Simulation summary

C7H4N3OTl [P-1, no. 2] was studied in r2SCAN+rVV10, where its convex hull distance ΔE_hull equals 366 meV atom⁻¹, its energy of cohesion equals 5.11 eV/atom, its ρ equals 3.13 g cm⁻³ and its formation energy per atom including spin-orbit coupling equals 0.083 eV/atom.
Within DFT-r2SCAN, HgBe4SSe4 [R3m, no. 160] is found to have a wavenumber of the lowest-lying optical phonon at the Brillouin zone centre (negative if imaginary) of 23.99 cm^-1.
Within DFT-r2SCAN, CmFe2AsN [Cmcm] is found to have a site-projected magnetic moment of curium of 6.50 Bohr magnetons.
Within HSE06+SOC, Cu2CdGeTeS3 [Cm] is found to have an intrinsic Seebeck coefficient along the direction of highest electrical conductivity at 600 K of -286 μV K⁻¹, an intrinsic Seebeck coefficient along the direction of highest electrical conductivity at 900 K of -185 μV K⁻¹, a Seebeck coeff. (intrinsic, 2nd most conductive direction, 600 K) of -737 μV K⁻¹, a Seebeck coeff. (intrinsic, 2nd most conductive direction, 900 K) of -496 μV K⁻¹, an intrinsic Seebeck coefficient along the least conductive principal axis at 600 K of -932 μV K⁻¹ and an intrinsic Seebeck coefficient along the least conductive principal axis at 900 K of -607 μV K⁻¹.
NbRh [Pmma, no. 51] was studied in DFT-r2SCAN, where its N_4d(EF) of Nb in states/(eV·Nb atom) equals 1.02 and its N_4d(EF) of Rh in states/(eV·Rh atom) equals 0.43.
Within DFT-PBEsol, SrCu4Sn2 [I4/mcm, no. 140] (+2.4% biaxial strain in (001), no Poisson relaxation) (remark: doubtful) is found to have a strain-induced change in total energy of 10.99 meV atom⁻¹.
InAl7As7P [Cm, no. 8] (at a pressure of 8 GPa) was studied in DFT-r2SCAN, where its directionally averaged hole effective mass (harmonic mean) equals 0.328 m0.
Within DFT-HSE06, a random mixed crystal of Mo(S1−xTex)2 (x = 0.0605) [R3m, no. 160] is found to have an energy gap Eg from the VBM to the CB valley at k ≈ (0.34, 0.33, 0.5) of 1.46 eV and an energy gap Eg from the VBM to the CB valley at k ≈ (0.18, 0.18, 0) of 1.49 eV.
Fe2Zn5 [P4/mbm, no. 127] was studied in DFT-r2SCAN, where its electric field gradient Vzz at Fe equals -6.22 ×10²¹ V/m² and its EFG asymmetry (Fe) equals 0.18.
Within r2SCAN shifted to the HSE06 gap, Ca4SbAsO [I4mm, no. 107] is found to have a calculated absorption onset relative to the band gap of 0.23 eV, a photon energy at which the direct absorption coefficient reaches 10 μm⁻¹ of 2.68 eV, an absorption coefficient at 589 nm from direct transitions of 3.7 per μm and an ideal PCE at 0.5 μm absorber thickness (direct transitions only) of 18.7 %.
A dilute Au solute in AlB2-type MnB2 [P6/mmm] was studied in DFT-r2SCAN (remark: it replaces B; with a chemical potential of -0.08 eV for the replaced atom), where its ΔH_sol (elemental solute reference) equals 4.75 eV.
Y3AsSe2 [Immm, no. 71] was studied in DFT-r2SCAN (remark: metallic, and in good metals electrons carry most of the heat), where its B/G ratio equals 1.69, its compressional wave velocity equals 5.05 km s⁻¹, its shear wave velocity equals 2.90 km s⁻¹, its mean acoustic wave velocity equals 3.22 km s⁻¹, its T_Debye equals 332 K and its minimum lattice thermal conductivity κ_min equals 0.72 W/(m K).